r²SCAN+rVV10 run on monoclinic C₁₂H₁₃F₃N₂O₄ [P2₁] finished: avg. Bader charge (C) = 0.49 e, avg. Bader charge (H) = 0.20 e, avg. Bader charge (O) = -1.22 e, avg. Bader charge (N) = -0.78 e, avg. Bader charge (F) = -0.68 e
DFT (r2SCAN) run on cubic RhPtZnGa [F4̄3m] finished: avg. Bader charge (Rh) = -0.46 e, avg. Bader charge (Pt) = -0.93 e, avg. Bader charge (Zn) = 0.62 e, avg. Bader charge (Ga) = 0.78 e
DFT (r2SCAN) run on orthorhombic MnCuSb₂ [Amm2] finished: avg. Bader charge (Mn) = 0.62 e, avg. Bader charge (Cu) = -0.14 e, avg. Bader charge (Sb) = -0.24 e
DFT (r2SCAN) run on cubic Sc₄RhAl [F4̄3m] finished: avg. Bader charge (Sc) = 1.19 e, avg. Bader charge (Rh) = -2.84 e, avg. Bader charge (Al) = -1.76 e
DFT (r2SCAN) run on tetragonal CaCoN [P4₂/mmc] finished: avg. Bader charge (Ca) = 1.43 e, avg. Bader charge (Co) = 0.17 e, avg. Bader charge (N) = -1.60 e
r²SCAN+rVV10 run on monoclinic Bi₉I₂ [P2₁/m] finished: avg. Bader charge (Bi) = 0.11 e, avg. Bader charge (I) = -0.50 e
r²SCAN+rVV10 run on monoclinic C₁₁H₇BF₉N₃ [P2₁] finished: avg. Bader charge (C) = 0.59 e, avg. Bader charge (H) = 0.11 e, avg. Bader charge (B) = 2.52 e, avg. Bader charge (N) = -0.99 e, avg. Bader charge (F) = -0.75 e
DFT (r2SCAN) run on orthorhombic Mg₂Pt₂Al [Immm] finished: avg. Bader charge (Mg) = 1.61 e, avg. Bader charge (Pt) = -2.54 e, avg. Bader charge (Al) = 1.85 e